Simulation summary

When wurtzite carborundum (ε = +2.4% along [1-100], all other strain components zero) is calculated with SCAN+rVV10, the energy relative to the unstrained structure is 9.535 meV/atom and the σ_uniaxial (tensile > 0) is 12.26 GPa.

When rock-salt CaO [Fm-3m] (+4.5% shear strain between [110] and [001]) is calculated with r²SCAN, the energy relative to the unstrained structure is 6.896 meV/atom and the shearing stress (τ) is 3.523 GPa.

When calcium metaniobate (CaNb2O6) [#12] ((001) biaxial strain, ε = +0.5%) is calculated with vdW-DF, the energy relative to the unstrained structure is 0.561 meV/atom and the average in-plane stress (tensile positive) is 0.949 GPa.

We ran r²SCAN on strontium dioxide (SrO2) [#63] ((001) biaxial strain, ε = -1%) and found that its energy relative to the unstrained structure is 1.593 meV/atom and its average in-plane stress (tensile positive) is -1.489 GPa.

When MgHf4C2As [#187] (+1.6% [0001] uniaxial strain) is calculated with SevenNet-l3i5 (machine-learned potential), the energy relative to the unstrained structure is 1.214 meV/atom and the σ_uniaxial (tensile > 0) is 1.405 GPa.

When BiInCsH [#156] (+2% (0001) biaxial strain, out-of-plane dimension fixed) is calculated with GGA-PBEsol, the energy relative to the unstrained structure is 4.547 meV/atom and the average in-plane stress (tensile positive) is 1.237 GPa.

When Cu2Al2Rh [#83] ((001) biaxial strain, ε = -1.5%) is calculated with PET-MAD-S 1.6 (machine-learned potential) (remark: doubtful: it relaxed to a cell whose proportions differ from the given one's by over 8%), the energy relative to the unstrained structure is 1.893 meV/atom and the average in-plane stress (tensile positive) is -1.474 GPa.

When Cr3Si-type trimolybdenum silicide (-4.5% [001] uniaxial strain) is calculated with GGA-PBEsol, the energy relative to the unstrained structure is 45.59 meV/atom and the σ_uniaxial (tensile > 0) is -23.16 GPa.

We ran GGA-PBEsol on antifluorite dilithium telluride [#225] ((001) biaxial strain, ε = -0.5%) and found that its energy relative to the unstrained structure is 0.186 meV/atom and its average in-plane stress (tensile positive) is -0.269 GPa.

When CdK2SiTe4 [#121] ((110) biaxial strain, ε = +1%) is calculated with r²SCAN, the energy relative to the unstrained structure is 0.951 meV/atom and the average in-plane stress (tensile positive) is 0.446 GPa.

When Co3AlRu3 [#160] (-3.6% [0001] uniaxial strain) is calculated with r²SCAN (remark: not the ground state; doubtful), the energy relative to the unstrained structure is 19.63 meV/atom and the σ_uniaxial (tensile > 0) is -12.82 GPa.

We ran r²SCAN on Bi2Ge3O9 [#176] ((0001) biaxial strain, ε = +1%) and found that its energy relative to the unstrained structure is 0.711 meV/atom and its average in-plane stress (tensile positive) is 0.998 GPa.

When ordered Mn8Sn0.5Ge0.5 [#12] (+1.2% [010] uniaxial strain) is calculated with r²SCAN, the energy relative to the unstrained structure is 1.190 meV/atom and the σ_uniaxial (tensile > 0) is 2.954 GPa.

When Al2CoSO8 [#65] ((001) biaxial strain, ε = +1.6%) is calculated with PET-OMat-S (machine-learned potential), the energy relative to the unstrained structure is 4.728 meV/atom and the average in-plane stress (tensile positive) is 5.282 GPa.

We ran optB88-vdW on ordered NbOI0.5Br1.5 [#1] (+3% [010] uniaxial strain) and found that its energy relative to the unstrained structure is 6.057 meV/atom and its σ_uniaxial (tensile > 0) is 2.674 GPa.

When rock-salt zinc(II) oxide (-1.5% [001] uniaxial strain) is calculated with r²SCAN, the energy relative to the unstrained structure is 1.012 meV/atom and the σ_uniaxial (tensile > 0) is -2.267 GPa.

We ran LDA on Mo3S3Se2Te [#156] (+1.6% [1-100] uniaxial strain) and found that its energy relative to the unstrained structure is 2.634 meV/atom and its σ_uniaxial (tensile > 0) is 2.775 GPa.

We ran bond-order (force field) on wurtzite gallium(III) arsenide ((11-20) biaxial strain, ε = +3%) and found that its energy relative to the unstrained structure is 18.06 meV/atom and its average in-plane stress (tensile positive) is 4.132 GPa.

When Sn3Pb3SeS5 [#8] ((100) biaxial strain, ε = -0.75%) is calculated with LDA, the energy relative to the unstrained structure is 0.708 meV/atom and the average in-plane stress (tensile positive) is -0.609 GPa.

We ran MS-PBEl on Ag2Al2S3Te [C2] (+0.8% uniaxial strain along [001]) and found that its energy relative to the unstrained structure is 0.241 meV/atom and its σ_uniaxial (tensile > 0) is 0.282 GPa.

When Sn2AlAg3Sr6 [#5] (+2% [001] uniaxial strain) is calculated with SevenNet-0 (machine-learned potential), the energy relative to the unstrained structure is 1.281 meV/atom and the σ_uniaxial (tensile > 0) is 0.602 GPa.